DFT results

## orthorhombic WMoSe4 (Ama2, no. 40)
r2SCAN+rVV10 results
cell volume: 2587 Å³
number of formula units Z: 20

## orthorhombic LaTbNi2Si4 (Amm2, no. 38)
r2SCAN results
cell volume: 275.2 Å³
number of atoms in the cell: 16
volume per atom: 17.20 Å³

## orthorhombic SnSi2CGe2 (Imm2, no. 44)
PBEsol results
cell volume (Z = 2): 228.2 Å³
volume per atom: 19.01 Å³

## monoclinic AlPO4 (Cc, no. 9)
r2SCAN results
cell volume: 377.0 Å³
number of atoms in the cell: 24

## orthorhombic SrSmCuSe2S (Cmcm, no. 63)
r2SCAN results
cell volume (24 atoms): 575.5 Å³
volume per atom: 23.98 Å³

## tetragonal CsRbCa2As2 (P4mm, no. 99)
LDA results
cell volume: 199.4 Å³
number of formula units Z: 1

## Ba2Sb2O2Te3 (C2/m)
r2SCAN-L results
cell volume (Z = 2): 537.6 Å³

## rhombohedral Sn6Si3C (R3m, no. 160)
PET-MAD-S 1.6 (machine-learned potential) results
cell volume (hexagonal axes, 30 atoms): 795.5 Å³
volume per atom: 26.52 Å³